Simulation summary

## kurnakovite (MgB3O3(OH)5·5H2O)
r2SCAN+rVV10 results
first-neighbor distance r(H–O): 0.97 angstrom
first-neighbor distance r(B–O): 1.36 angstrom
first-neighbor distance r(Mg–O): 2.01 angstrom

## IrV2O7 (space group No. 65)
r2SCAN+rVV10 results
ΔHf: -1.93 eV per atom

## RbB2NbO6 (space group R-3)
PBEsol results
ΔHf: -2.54 eV per atom

## TiNb(PO4)3 (space group No. 161)
r2SCAN results
conduction-band effective mass: 6.10 m_0